Computed values

[MACE-MPA-0 (machine-learned potential)] tetragonal AuHg2BSe4 (I-4, no. 82): cell volume = 401.1 Å³, number of atoms in the cell = 16, volume per atom = 25.07 Å³
[DFT-r2SCAN] Lu6PdGe2Si8 (Pmm2): cell volume V = 316.2 Å³, number of formula units Z = 1
[DFT-PBEsol] tetragonal dichromium carbide (I4/mcm, no. 140): unit-cell volume (12 atoms) = 104.7 Å³
[DFT-r2SCAN] cubic PtCd2 (Fm-3m, no. 225): unit cell volume (Z = 4) = 259.7 Å³
[DFT-PBEsol] orthorhombic Cd4ZrTiO8 (P222_1, no. 17): volume of the unit cell = 380.5 Å³, number of atoms in the cell = 28
[SevenNet-0 (machine-learned potential)] rhombohedral IGZO (R3m, no. 160): unit cell volume (hexagonal axes) = 255.3 Å³, number of atoms in the cell = 21
[DFT-r2SCAN] CsCl-type ScRh: unit-cell volume (Z = 1) = 33.35 Å³, volume per atom = 16.68 Å³
[DFT-PBEsol] rhombohedral CdZn4SeTe4 (R-3m, no. 166): unit-cell volume (hexagonal axes) = 678.4 Å³, number of atoms in the cell = 30
[DFT-r2SCAN] Ra2YbTaO6 (Fm-3m): unit cell volume = 610.8 Å³, number of formula units Z = 4
[r2SCAN+rVV10] Re3S2Br5 (R3): cell volume (hexagonal axes, Z = 6) = 1753 Å³, volume per atom = 29.21 Å³
[r2SCAN+rVV10] monoclinic Mg(ClO3)2·2H2O (P2_1/c, no. 14): volume of the conventional unit cell (Z = 2) = 321.6 Å³
[DFT-PBE] CoPtSi4 (C2/m): conventional cell volume (12 atoms) = 173.8 Å³
[DFT-PBE] diamond cubic Si (Fd-3m): cell volume (8 atoms) = 163.5 Å³, volume per atom = 20.43 Å³
[SevenNet-0 (machine-learned potential)] cubic Y2BiTe (Fd-3m, no. 227): unit cell volume = 1952 Å³, number of atoms in the cell = 64
[DFT-r2SCAN] hexagonal Cs7O (P-6m2, no. 187): unit cell volume (24 atoms) = 2255 Å³, volume per atom = 93.95 Å³
[DFT-HSE06] tetragonal ordered PtSe0.5S0.5 (P-4m2, no. 115): unit cell volume = 80.28 Å³, number of atoms in the cell = 4
[PET-OMAD-S (machine-learned potential)] orthorhombic InAl2As3 (Imm2, no. 44): conventional cell volume = 294.0 Å³, number of formula units Z = 2
[BEEF-vdW] tetragonal Ba3Lu2O5Te (P4/mmm, no. 123): conventional cell volume (Z = 1) = 231.9 Å³, volume per atom = 21.08 Å³
[DFT-PBEsol] tetragonal ordered Mo0.5W0.5O2 (P-42_1m, no. 113): volume of the unit cell = 131.8 Å³, number of atoms in the cell = 12, volume per atom = 10.99 Å³
[r2SCAN+U] monoclinic Sr2Ti2AsF5 (P2_1, no. 4): cell volume = 1290 Å³, number of formula units Z = 8
[MACE-MPA-0 (machine-learned potential)] orthorhombic Pb2SbPO6 (Pmm2, no. 25): unit-cell volume = 156.5 Å³, number of formula units Z = 1
[DFT-PBEsol] NbRu2Pt (P4/mmm): unit cell volume (Z = 1) = 58.01 Å³, volume per atom = 14.50 Å³
[PBE+U] tetragonal SrCuV2F11 (I4/m, no. 87): cell volume = 697.8 Å³, number of formula units Z = 4, volume per atom = 11.63 Å³
[r2SCAN+rVV10] rock-salt LaSb (Fm-3m): cell volume = 278.6 Å³, number of formula units Z = 4